Calculated properties

- BiSnCl5 (space group P21/c): r2SCAN+rVV10 volume of the unit cell (Z = 4) 805.8 Å³
- rhombohedral InAlO3 (space group R3m): SevenNet-0+D3(BJ) (machine-learned potential) unit cell volume (hexagonal axes) 184.4 Å³, number of formula units Z 3, volume per atom 12.29 Å³
- HfAu4Al3 (space group P4/mmm): PBEsol unit cell volume (Z = 1) 133.5 Å³
- Ca2RhO4 (space group Cmce): r2SCAN cell volume V 346.1 Å³, number of formula units Z 4
- tetragonal Pb2ZrTaO6 (space group P4/mmm): r2SCAN unit-cell volume 139.2 Å³, number of atoms in the cell 10
- rhombohedral AgNaCl2 (space group R-3m): PET-MAD-S 1.6 (machine-learned potential) cell volume (hexagonal axes) 262.7 Å³, number of atoms in the cell 12, volume per atom 21.89 Å³
- trigonal Sn3S4Te2 (space group P3m1): rev-vdW-DF2 cell volume V (9 atoms) 232.2 Å³
- triclinic C12H20N2O6 (space group P-1): r2SCAN+rVV10 cell volume V (40 atoms) 321.2 Å³
- TiO2-II: r2SCANh volume of the unit cell (Z = 4) 121.4 Å³
- tetragonal PtZn8 (space group I4/mmm): SOGGA11 unit-cell volume (18 atoms) 277.8 Å³
- orthorhombic SnSSe (space group Imma): PBE volume of the unit cell (24 atoms) 630.4 Å³
- rhombohedral IrAg12Au7Zn8 (space group R3m): r2SCAN cell volume V (hexagonal axes, Z = 3) 1377 Å³, volume per atom 16.39 Å³
- tetragonal Ac2NOBr (space group I-4m2): r2SCAN volume of the conventional unit cell 252.8 Å³, number of atoms in the cell 10, volume per atom 25.28 Å³
- orthorhombic ZrVSi2 (space group Pmmm): PBE unit cell volume 62.49 Å³, number of formula units Z 1
- hexagonal Hf9Re4As (space group P63/mmc): r2SCAN unit cell volume 551.3 Å³, number of atoms in the cell 28
- monoclinic ordered Ga0.5Al0.5Sb (space group P21/m): r2SCAN-L cell volume 236.3 Å³, number of atoms in the cell 8
- Li2EuGe (space group Fm-3m): r2SCAN conventional cell volume (16 atoms) 302.1 Å³
- orthorhombic La2S3 (space group Pnma): BLYP volume of the conventional unit cell 534.6 Å³, number of atoms in the cell 20, volume per atom 26.73 Å³
- trigonal Cd3Be3S5Se (space group P3m1): PBEsol conventional cell volume 235.9 Å³, number of atoms in the cell 12, volume per atom 19.66 Å³
- monoclinic KSn2IrS6 (space group C2/m): r2SCAN unit cell volume (Z = 2) 539.4 Å³
- rhombohedral Y3Co7Ir2 (space group R-3m): PBEsol volume of the unit cell (hexagonal axes) 521.7 Å³, number of formula units Z 3, volume per atom 14.49 Å³
- cubic MnZr2Al (space group Fm-3m): PET-OMat-S (machine-learned potential) unit cell volume 285.7 Å³, number of atoms in the cell 16
- Mg2InNpO6 (space group R3): r2SCAN volume of the conventional unit cell (hexagonal axes) 363.0 Å³, number of atoms in the cell 30
- monoclinic Sb3O2F5 (space group P2/c): HSE06+D3 cell volume 662.4 Å³, number of atoms in the cell 40
- AlIn3P2AsSb (space group P1): PET-OMat-S (machine-learned potential) unit-cell volume 222.5 Å³, number of formula units Z 1, volume per atom 27.82 Å³
- TaWCo4 (space group P-6m2): EAM (force field) cell volume 155.1 Å³, number of formula units Z 2
- hexagonal Mn6BSiGe (space group P-6): MACE-MPA-0 (machine-learned potential) volume of the conventional unit cell 101.6 Å³, number of formula units Z 1
- orthorhombic RuIr3O8 (space group Immm): r2SCAN unit cell volume (24 atoms) 253.7 Å³
- orthorhombic Zr2Ti3VO2 (space group Imm2): PET-OMat-S (machine-learned potential) volume of the unit cell (16 atoms) 239.6 Å³
- trigonal Rh2In2Sn (space group P-3m1): GAM volume of the unit cell 100.8 Å³, number of formula units Z 1
- tetragonal Hg2SeTe (space group I-42d): r2SCAN (remark: doubtful: two programs disagree under PBEsol) unit cell volume 518.6 Å³, number of formula units Z 4
- MgZn2O3 (space group Cmc21): PBE cell volume V (Z = 4) 295.7 Å³